Computed values

- MgCdSn2As4 (I-4), electrons: r2SCAN with spin–orbit coupling (remark: The undoped crystal's own electrons and holes change the coefficient by 10 μV/K or more up to 10¹⁸ per cm³ at 900 K, and the second set's often at heavier doping and lower temperature too. Those values hang on the gap, and on giving electrons and holes the same relaxation time. r2SCAN usually makes a gap too narrow. HSE06 gives these bands a gap of 0.80 eV) Seebeck coefficient S at T = 300 K and doping concentration 1e+18 cm⁻³ -140 μV/K, Seebeck coefficient S at T = 300 K and doping concentration 1e+19 cm⁻³ -45 μV/K
- Co5Ir4 (I4/mmm): r²SCAN G 125 GPa, Young's modulus 323 GPa, Poisson ratio (ν) 0.30, crystal density 15.7 g/cm³, K 267 GPa, universal elastic anisotropy index 0.99
- AgCrF₄ (P2₁/c): r2SCAN+U hole effective density of states (Nv) at 300 K 8.9e+19 cm^-3, spacing between the uppermost valence band and the next one of like spin 0.43 eV, absolute energy difference between the majority- and minority-spin VBMs 0.24 eV
- AgCuCdSnSeS₃ (P1): PBEsol atomic volume 22.9 Å^3/atom
- NbPd₅Al (P4/mmm): r²SCAN small-sphere absorption in water over the 400–700 nm range 7.7 μm²/μm³, small-sphere absorption in water over the 700–1350 nm range 3.0 μm²/μm³
- MnAl (Pm-3m), +2% (111) biaxial strain, out-of-plane dimension fixed: HSE06 net spin moment 1.84 μB/atom
- CrP₃O₉ (C2/c): r2SCAN+U net spin moment 0.00 μB/atom
- CaAg₂ZnF₈ (P-1): r²SCAN G 17.3 GPa, Young's modulus 47.3 GPa, Poisson ratio (ν) 0.37, crystal density 4.59 g/cm³, K 53.9 GPa, universal elastic anisotropy index 9.5
- Sn (100) in contact with GaN (11−20): r2SCAN+rVV10 (remark: this method failed its lab check) work of separation 1.07 J/m^2, interfacial work of adhesion (bounded above by 2γ of the metal) 1.07 J/m^2
- CsTlAg2I4 (I222): r2SCAN+rVV10 mh* (∥ b) 0.59 mₑ, mh* (∥ a) 0.71 mₑ, hole effective mass along c 1.9 mₑ
- Ti₆BAs₂ (P-62m): derived from r2SCAN and from the RPA on formation and cohesion (on r2SCAN's orbitals) random-phase approximation energy of formation relative to the DFT value 0.054 eV/atom
- C (Fd-3m), Sn on C's site: HSE06 no-phonon line energy for electron trapping by the defect in charge state +1 5.07 eV, dFC (electron capture, initial charge state +1) 0.16 eV, average phonon energy for electron capture in charge state +1 149 meV, lower bound on the HR factor for electron capture at charge +1 1.1, classical electron capture barrier for charge state +1 37.03 eV, PL band maximum ħω_max for radiative capture of a CBM electron in charge state +1 4.90 eV
- KZnP, (11-20)-oriented film, ≈8 Å thick, K → Cs substitution at the outermost K sites: N12 ionization potential 2.76 eV
- Mn₂CrSn (F-43m): PBEsol (remark: doubtful; without LO-TO splitting) highest phonon wavenumber at q = 0 (without LO–TO splitting) 260 cm⁻¹
- YMgAlS₄ (Imma), evaluated at temperature T = 300 K: r²SCAN 50% thermal conductivity accumulation frequency at 100 nm grain size 70 cm⁻¹, 90% thermal conductivity accumulation frequency at 100 nm grain size 196 cm⁻¹
- ZnIn₂SnSb₄ (I-42m), (110) facet: r2SCAN+rVV10 surface energy 0.60 J/m^2
- amorphous Si45Y35B20 oxide: r2SCAN+rVV10 (remark: a learned potential made the glass) specific heat capacity in the harmonic approximation at 100 K 0.231 J/(g K), specific heat capacity in the harmonic approximation at 150 K 0.352 J/(g K), specific heat capacity in the harmonic approximation at 200 K 0.449 J/(g K), specific heat capacity in the harmonic approximation at 250 K 0.528 J/(g K), specific heat capacity in the harmonic approximation at 300 K 0.592 J/(g K), specific heat capacity in the harmonic approximation at 400 K 0.686 J/(g K)
- NiWSiO₆ (P1): r2SCAN+U ΔEf -2.30 eV/atom
- Hf₂VC₂ (R-3m): r²SCAN ρ0λ along c 16.62 10⁻¹⁶ Ω m²
- Rb2CrO4 (Pnma), (210) surface, no spin: r²SCAN surface energy 0.30 J/m^2
- Sn₂H₃CPO₃Cl₂ (P-1): r2SCAN+rVV10 elastic stiffness constant C44 10.5 GPa, elastic stiffness constant C55 17.4 GPa, elastic stiffness constant C66 11.4 GPa, elastic stiffness constant C14 -1.6 GPa, elastic stiffness constant C15 -3.2 GPa, elastic stiffness constant C16 -0.7 GPa
- Zr₂Ni₃Si₄ (Cmce), (101) facet, spin-paired calculation: r²SCAN work function φ 4.36 eV
- ZnGa₂GeN₄ (P-42m): r²SCAN B0 194 GPa
- Fe3Al2Si4 (Cmcm): r²SCAN electron–phonon coupling constant λ 0.18, proportion of the total e-ph coupling strength λ carried by the three lowest-lying branches 13 %, superconducting Tc 0.00 K, superconducting critical temperature Tc (anisotropic calculation) 0.00 K, electronic specific heat coefficient γ including electron-phonon enhancement 4.1 mJ/(K² mol of formula units), total DOS at the Fermi level (both spins) 0.16 per eV per atom